Calculated properties

Crystal  Space group  Theory  Remark  Result
NH4InCl4  I41/a, No. 88  HSE06+D3  -  cell volume (40 atoms) 735.6 Å³
ZrTa5C2  C2, No. 5  r²SCAN  -  unit-cell volume (16 atoms) 251.0 Å³
ScInN2  P3m1  GGA-PBE  -  unit cell volume 146.2 Å³; number of formula units Z 3
ScGa2Al3  P4/mmm, No. 123  r²SCAN  -  volume of the unit cell 202.4 Å³; number of formula units Z 2
bcc sodium  -  PBE+D3  -  cell volume V (2 atoms) 67.96 Å³
Al2PSb  P-4m2, No. 115  GGA-PBEsol  -  conventional cell volume 97.75 Å³; number of formula units Z 1
NiAu2ZrO4  Pm, No. 6  r²SCAN+U  -  cell volume (Z = 10) 1044 Å³
CrC2  P6222, No. 180  SevenNet-l3i5 (machine-learned potential)  doubtful: it relaxed to a cell whose proportions differ from the given one's by over 8%  unit cell volume (9 atoms) 70.36 Å³
Fe2Al  P-3m1, No. 164  DFT-LDA  -  unit-cell volume 33.91 Å³; number of formula units Z 1
KRbGe2O3  R-3m, No. 166  MACE-MPA-0 (machine-learned potential)  -  cell volume V (hexagonal axes) 437.2 Å³; number of formula units Z 3
InGa2P3  Cm, No. 8  r²SCAN  -  volume of the conventional unit cell (Z = 4) 525.7 Å³
Cu5Sb  C2/m  r²SCAN  -  volume of the unit cell 161.0 Å³; number of atoms in the cell 12; volume per atom 13.42 Å³
LaCr2B6  Immm, No. 71  r²SCAN  -  cell volume V (18 atoms) 174.6 Å³
rock-salt CaO  Fm-3m  rigid-ion Morse (force field)  -  unit cell volume 108.9 Å³; number of atoms in the cell 8
La4Hf3  I4/mmm, No. 139  r²SCAN  -  conventional cell volume 418.8 Å³; number of formula units Z 2; volume per atom 29.91 Å³
Mg32SnC15  Im-3m  HSE  -  conventional cell volume 1340 Å³; number of atoms in the cell 96